## sinoite (Si2N2O), H_i–H_i pair
HSE06 hybrid DFT results
complex binding energy (p-type limit, EF = Ev, > 0 is attractive): -0.83 eV
complex binding energy (EF = Ev + Eg/2, > 0 is attractive): 2.25 eV
complex binding energy (neutral pair from neutral constituents, > 0 is attractive): 4.47 eV

## ordered Sn0.5Ge0.5S in Pmn21, #31
r²SCAN and r²SCAN+rVV10 results
remark: signs depend on the cell's orientation
electro-optical coefficient r51: -2.59 pm/V
electro-optical coefficient r33: 2.02 pm/V
electro-optical coefficient r13: -0.74 pm/V
electro-optical coefficient r23: -0.45 pm/V
electro-optical coefficient r42: -0.10 pm/V

## LaRhAs in I41md
r2SCAN meta-GGA results
plasma energy ħω_p along a: 3.3 eV
c-axis plasma frequency: 2.5 eV

## Mn5Al in Cmmm, #65
r2SCAN meta-GGA results
shear modulus G: 50.1 GPa
elastic modulus: 126 GPa
Poisson ratio: 0.26
mass density: 5.68 g/cm³
bulk modulus (K): 86.2 GPa
universal elastic anisotropy index: 4.7

## InxGa1−xAs (x = 0.3125)/InxAl1−xAs (x = 0.3125) interface grown on In0.25Ga0.75As(001)
HSE06 + spin-orbit coupling results
CBM of In0.3125Al0.6875As relative to In0.3125Ga0.6875As: 0.745 eV
VBM of In0.3125Ga0.6875As relative to In0.3125Al0.6875As: 0.348 eV
calculated bandgap of In0.3125Ga0.6875As: 0.809 eV
calculated bandgap of In0.3125Al0.6875As: 1.90 eV

## Sc2CrMn3 in P63/mmc
r2SCAN meta-GGA results
Fermi-level density of states: 0.92 per eV per atom

## Y5GaTe5 in C2/m, #12
r²SCAN+rVV10 results
44 component of the elastic stiffness tensor in Voigt notation: 22.4 GPa
55 component of the elastic stiffness tensor in Voigt notation: 40.2 GPa
66 component of the elastic stiffness tensor in Voigt notation: 23.4 GPa
15 component of the elastic stiffness tensor in Voigt notation: -14.3 GPa
25 component of the elastic stiffness tensor in Voigt notation: 0.3 GPa
35 component of the elastic stiffness tensor in Voigt notation: 12.2 GPa

## amorphous Ni57.5Nb42.5
r2SCAN meta-GGA results
remark: a learned potential made the glass
Kubo-Greenwood resistivity at room temperature: 148 μΩ-cm

## pyrite-type SiP2 in Pa-3, #205, (110) surface, top layer P, then Si2P2
r2SCAN meta-GGA results
isotropic surface stress f (tensile positive): 1.2 N/m

## LiI (100) deposited on AlAs (100)
r²SCAN+rVV10 results
work of separation per unit area: 0.397 J/m2
smallest cross-interface atomic separation: 2.51 angstrom
dipole-induced potential shift at the interface: -0.560 eV

## Zn2MnTeO6 in C2/c, #15
r²SCAN+U results
11 component of the elastic stiffness tensor in Voigt notation: 206 GPa
12 component of the elastic stiffness tensor in Voigt notation: 98.2 GPa
13 component of the elastic stiffness tensor in Voigt notation: 102 GPa
22 component of the elastic stiffness tensor in Voigt notation: 249 GPa
23 component of the elastic stiffness tensor in Voigt notation: 111 GPa
33 component of the elastic stiffness tensor in Voigt notation: 255 GPa

## Rb2ZnNp3O12 in C2/m, #12
r2SCAN meta-GGA results
magnetic moment: 0.0 Bohr magnetons per atom

## B2 NiGa in Pm-3m, #221
DFT (PBE) results
ΔEf: -0.4 eV atom⁻¹
experiment: formation enthalpy -91 kJ/mol (B2)

## AgBiPdF6 in P42nm
r2SCAN meta-GGA results
valence-band separation Ev1 − Ev2 within the VBM spin channel: 0.00 eV

## ordered Mg0.8Zn0.2Pd3 in P4/mmm, #123
r2SCAN meta-GGA results
mean imaginary part of the interband dielectric function from 800 to 2500 nm: 34

## CaLaCoGa in F-43m
HSEsol results
remark: not the ground state
bulk modulus K: 49 GPa